Computed values

[r²SCAN shifted to the HSE06 gap] Li2InAlF6 (Imm2): refractive index n (λ → ∞) = 1.58, high-frequency relative permittivity = 2.51, index of refraction n for 589 nm light = 1.62, long-wavelength refractive-index anisotropy = 0.008, birefringence (λ = 589 nm) = 0.015, reciprocal dispersive power = 27
[r²SCAN+rVV10 shifted to the HSE06 gap] C24H16Cd2N14O6 (P-1): refractive index n (λ → ∞) = 1.89, high-frequency relative permittivity = 3.58, index of refraction n for 589 nm light = 1.99, long-wavelength refractive-index anisotropy = 0.514, birefringence (λ = 589 nm) = 0.596, reciprocal dispersive power = 10
[r²SCAN shifted to the HSE06 gap] Sr2O(SO4) (C2/m): refractive index n (λ → ∞) = 1.67, high-frequency relative permittivity = 2.79, index of refraction n for 589 nm light = 1.69, long-wavelength refractive-index anisotropy = 0.032, birefringence (λ = 589 nm) = 0.035, reciprocal dispersive power = 54
[r²SCAN+rVV10 shifted to the HSE06 gap] MgSbO2Cl (P2_1/m, No. 11): refractive index n (λ → ∞) = 2.02, high-frequency relative permittivity = 4.08, index of refraction n for 589 nm light = 2.07, long-wavelength refractive-index anisotropy = 0.113, birefringence (λ = 589 nm) = 0.127, reciprocal dispersive power = 26
[r²SCAN+rVV10 shifted to the HSE06 gap] Ba2MnGaS5 (Cmc2_1, No. 36): refractive index n (λ → ∞) = 2.53, high-frequency relative permittivity = 6.39, index of refraction n for 589 nm light = 2.64, long-wavelength refractive-index anisotropy = 0.191, birefringence (λ = 589 nm) = 0.094, direct absorption edge (α = 1 μm⁻¹) = 0.81 eV
[r²SCAN shifted to the HSE06 gap] ZnOs2O6 (P42/mnm): refractive index n (λ → ∞) = 3.40, high-frequency relative permittivity = 11.6, index of refraction n for 589 nm light = 4.42, long-wavelength refractive-index anisotropy = 0.106, birefringence (λ = 589 nm) = 1.363, direct absorption edge (α = 1 μm⁻¹) = 1.48 eV
[r²SCAN shifted to the HSE06 gap] NbP2S8 (P-4n2, No. 118): refractive index n (λ → ∞) = 2.35, high-frequency relative permittivity = 5.51, index of refraction n for 589 nm light = 2.50, long-wavelength refractive-index anisotropy = 0.178, birefringence (λ = 589 nm) = 0.255, direct absorption edge (α = 1 μm⁻¹) = 2.64 eV
[r²SCAN shifted to the HSE06 gap] Ca6Cu3N5 (P4_2mc, No. 105): refractive index n (λ → ∞) = 2.51, high-frequency relative permittivity = 6.30, index of refraction n for 589 nm light = 2.91, long-wavelength refractive-index anisotropy = 0.030, birefringence (λ = 589 nm) = 0.023, direct absorption edge (α = 1 μm⁻¹) = 2.29 eV